Calculated properties

Task: estimate the r2SCAN result for ScRh<sub>4</sub>CuAl<sub>2</sub> in #123.
Answer: ⟨V<sub>Bader</sub>⟩(Sc) 9.0 Å3, ⟨V<sub>Bader</sub>⟩(Rh) 19.6 Å3, ⟨V<sub>Bader</sub>⟩(Cu) 10.7 Å3 and ⟨V<sub>Bader</sub>⟩(Al) 6.2 Å3

Task: estimate the r2SCAN+rVV10 result for Cs2PdPo2 in Immm.
Answer: ⟨V<sub>Bader</sub>⟩(Cs) 40.3 Å3, ⟨V<sub>Bader</sub>⟩(Pd) 26.9 Å3 and ⟨V<sub>Bader</sub>⟩(Po) 46.9 Å3

Task: estimate the r2SCAN+rVV10 result for C<sub>7</sub>H<sub>4</sub>O<sub>6</sub>Ru in #14.
Answer: ⟨V<sub>Bader</sub>⟩(Ru) 15.0 Å3, ⟨V<sub>Bader</sub>⟩(H) 5.1 Å3, ⟨V<sub>Bader</sub>⟩(C) 9.5 Å3 and ⟨V<sub>Bader</sub>⟩(O) 18.4 Å3

Task: estimate the r2SCAN result for Pt2Cu3 in R-3m.
Answer: ⟨V<sub>Bader</sub>⟩(Pt) 16.2 Å3 and ⟨V<sub>Bader</sub>⟩(Cu) 11.3 Å3

Task: estimate the r2SCAN+rVV10 result for C2H8N4O4S2 in P-1.
Answer: ⟨V<sub>Bader</sub>⟩(C) 5.6 Å3, ⟨V<sub>Bader</sub>⟩(H) 2.5 Å3, ⟨V<sub>Bader</sub>⟩(O) 16.3 Å3, ⟨V<sub>Bader</sub>⟩(N) 14.8 Å3 and ⟨V<sub>Bader</sub>⟩(S) 16.7 Å3

Task: estimate the r2SCAN+rVV10 result for SbPO<sub>2</sub>F<sub>6</sub> in #2.
Answer: ⟨V<sub>Bader</sub>⟩(Sb) 8.3 Å3, ⟨V<sub>Bader</sub>⟩(P) 2.6 Å3, ⟨V<sub>Bader</sub>⟩(O) 15.2 Å3 and ⟨V<sub>Bader</sub>⟩(F) 15.6 Å3

Q: What does r2SCAN+rVV10 give for K<sub>2</sub>AuVS<sub>4</sub> in #70?
A: The ⟨V<sub>Bader</sub>⟩(K) is 22.4 Å3, the ⟨V<sub>Bader</sub>⟩(Au) is 24.5 Å3, the ⟨V<sub>Bader</sub>⟩(V) is 9.4 Å3 and the ⟨V<sub>Bader</sub>⟩(S) is 31.0 Å3.

Q: What does r2SCAN give for MnRh<sub>5</sub>Pt<sub>2</sub> in #139?
A: The ⟨V<sub>Bader</sub>⟩(Mn) is 9.7 Å3, the ⟨V<sub>Bader</sub>⟩(Rh) is 14.3 Å3 and the ⟨V<sub>Bader</sub>⟩(Pt) is 15.6 Å3.

Task: estimate the r2SCAN result for DyFe2SiC in Cmcm.
Answer: ⟨V<sub>Bader</sub>⟩(Dy) 14.4 Å3, ⟨V<sub>Bader</sub>⟩(Fe) 12.2 Å3, ⟨V<sub>Bader</sub>⟩(Si) 16.1 Å3 and ⟨V<sub>Bader</sub>⟩(C) 12.7 Å3

Task: estimate the r2SCAN+rVV10 result for RaYAgSe3 in Cmcm.
Answer: ⟨V<sub>Bader</sub>⟩(Ag) 20.3 Å3, ⟨V<sub>Bader</sub>⟩(Ra) 30.5 Å3, ⟨V<sub>Bader</sub>⟩(Y) 15.3 Å3 and ⟨V<sub>Bader</sub>⟩(Se) 33.1 Å3

Task: estimate the r2SCAN result for WCrMn2Fe2Al2 in P-4m2.
Answer: ⟨V<sub>Bader</sub>⟩(W) 18.6 Å3, ⟨V<sub>Bader</sub>⟩(Cr) 12.9 Å3, ⟨V<sub>Bader</sub>⟩(Mn) 14.0 Å3, ⟨V<sub>Bader</sub>⟩(Fe) 14.9 Å3 and ⟨V<sub>Bader</sub>⟩(Al) 9.6 Å3

Task: estimate the r2SCAN result for Ba<sub>2</sub>InSn<sub>7</sub> in #115.
Answer: ⟨V<sub>Bader</sub>⟩(Ba) 30.8 Å3, ⟨V<sub>Bader</sub>⟩(In) 31.2 Å3 and ⟨V<sub>Bader</sub>⟩(Sn) 33.1 Å3

Task: estimate the r2SCAN+rVV10 result for C<sub>10</sub>H<sub>12</sub>CdN<sub>2</sub>O<sub>8</sub>S<sub>2</sub> in #14.
Answer: ⟨V<sub>Bader</sub>⟩(N) 14.4 Å3, ⟨V<sub>Bader</sub>⟩(H) 4.4 Å3, ⟨V<sub>Bader</sub>⟩(Cd) 14.9 Å3, ⟨V<sub>Bader</sub>⟩(C) 10.3 Å3, ⟨V<sub>Bader</sub>⟩(O) 17.3 Å3 and ⟨V<sub>Bader</sub>⟩(S) 5.1 Å3

Q: What does r2SCAN+rVV10 give for SrMgN in #63?
A: The ⟨V<sub>Bader</sub>⟩(Sr) is 37.2 Å3, the ⟨V<sub>Bader</sub>⟩(Mg) is 5.8 Å3 and the ⟨V<sub>Bader</sub>⟩(N) is 24.0 Å3.

Q: What does r2SCAN+U give for MgMn6SiO12 in I41/acd?
A: The ⟨V<sub>Bader</sub>⟩(Mg) is 5.1 Å3, the ⟨V<sub>Bader</sub>⟩(Mn) is 8.1 Å3, the ⟨V<sub>Bader</sub>⟩(Si) is 2.7 Å3 and the ⟨V<sub>Bader</sub>⟩(O) is 12.5 Å3.

Task: estimate the r2SCAN+rVV10 result for AgInP<sub>2</sub>Se<sub>6</sub> in #163.
Answer: ⟨V<sub>Bader</sub>⟩(Ag) 19.5 Å3, ⟨V<sub>Bader</sub>⟩(In) 17.0 Å3, ⟨V<sub>Bader</sub>⟩(P) 15.0 Å3 and ⟨V<sub>Bader</sub>⟩(Se) 29.7 Å3